Compound & Method & Interface energy [J/m²] \\
\hline
ScIr$_2$ contact on Ge(111) & r²SCAN & 0.24 \\
CoSi$_2$ contact on Si(110), with S segregated at the interface & r²SCAN & 1.00 \\
Be$_5$Au contact on H-terminated diamond(110) & r²SCAN & 0.73 \\
FeNi$_3$ contact on Ge(001) & r²SCAN & 1.05 \\
TaNi2 on Si(110) & r²SCAN & -0.17 \\
Sc contact on BAs(001) & r²SCAN & -2.77 \\
ZrVSi on GaN(0001) & r²SCAN & 0.87 \\